Nb2Si6Ta (space group C222) by r2SCAN => ΔEf -0.51 eV/atom